{"compound": "Ti₆Rh₅Au", "space_group": "Immm, orthorhombic", "method": "DFT (r2SCAN)", "states at the Fermi level [per eV per atom]": 0.91}
{"compound": "cubic indium digermanate", "method": "DFT (r2SCAN)", "formation energy [eV/atom]": -1.84}
{"compound": "La2Cu4Sn3Ge", "space_group": "P-4m2", "method": "hybrid DFT (HSE06)", "calculated band gap [eV]": 0.00}
{"compound": "Cs₄BiAsSb₄", "space_group": "Fmm2, orthorhombic", "method": "DFT (PBEsol)", "lowest optical phonon at the zone centre (negative if imaginary) [cm⁻¹]": 18.43}
{"compound": "L12 Co₃Al", "method": "MEAM (force field)", "highest zone-centre vibration of the computed cell [cm⁻¹]": 319.8}
{"compound": "NiPtO₂", "space_group": "R-3m, rhombohedral", "method": "Meep, on r2SCAN+U", "wire-grid extinction ratio at 365 nm [dB]": 17.3, "wire-grid transmittance at 365 nm [%]": 67}
{"compound": "TlBa3US6", "space_group": "R-3c", "system": "at 300 K", "method": "r2SCAN+rVV10", "frequency below which heat is carried (50%) [cm-1]": 28, "frequency below which heat is carried (90%) [cm-1]": 113}
{"compound": "LaY₃Po₄", "space_group": "Pm-3m, cubic", "method": "HISS", "calculated band gap [eV]": 0.00}
{"compound": "YbBrCl₂", "space_group": "C2/m, monoclinic", "method": "hybrid DFT (HSE06)", "sizes of the largest moments within atomic spheres (Yb) [μB]": 0.98}
{"compound": "Pd8Zn2Bi", "space_group": "C2/m", "method": "DFT (r2SCAN)", "electrons per atom (filled shells, Bi 6p)": 3.1, "band centre from the Fermi level (filled shells, Bi 6p) [eV]": -4.33}
{"compound": "Ca3ErTi4O12", "space_group": "Pm", "method": "hybrid DFT (HSE06)", "remark": "4f levels left out", "calculated band gap [eV]": 0.00}
{"compound": "L12 TiPd₃", "method": "hybrid DFT (HSE06)", "remark": "without LO-TO splitting", "highest zone-center phonon [cm-1]": 218}